Crystal  Space group  Theory  Result
SnSc4O  #15  DFT-r2SCAN  cell volume V 465.1 Å³; number of formula units Z 4
PdSc2Si2  #127  DFT-HSE06  cell volume V 168.4 Å³; number of atoms in the cell 10
Cd4Fe5Mn  #123  DFT-PBEsol  cell volume V (Z = 1) 142.6 Å³
Ga5YN6  #164  PET-OMat-S+D3(BJ) (machine-learned potential)  cell volume V 124.0 Å³; number of formula units Z 1
Ba2InTaO6 (barium indium tantalate)  #225  DFT-r2SCAN  cell volume V 572.8 Å³; number of atoms in the cell 40; volume per atom 14.32 Å³
Zn2La4O  #139  DFT-PBEsol  cell volume V 361.1 Å³; number of atoms in the cell 14
NiTa5  #12  DFT-PBEsol  cell volume V (12 atoms) 198.5 Å³
CdMgSe2  #156  r2SCAN+D3(BJ)  cell volume V 108.3 Å³; number of formula units Z 1
body-centered cubic rubidium  -  PBE+SOC  cell volume V 147.8 Å³; number of atoms in the cell 2
Al2Rh2Y  #69  DFT-HSE06  cell volume V 354.8 Å³; number of atoms in the cell 20
CrB  Cmcm  DFT-r2SCAN  cell volume V 66.16 Å³; number of atoms in the cell 8
In4Y2O9  #8  DFT-PBEsol  cell volume V (30 atoms) 381.8 Å³; volume per atom 12.73 Å³
B2PBi  R3m  DFT-r2SCAN  cell volume V (hexagonal axes) 190.5 Å³; number of formula units Z 3; volume per atom 15.87 Å³
GaAs3Se2  #6  DFT-r2SCAN  cell volume V 155.8 Å³; number of formula units Z 1
B2 RuV  #221  LAK  cell volume V (Z = 1) 27.75 Å³
SnIn2ZnN4  #31  DFT-HSE06  cell volume V 231.0 Å³; number of atoms in the cell 16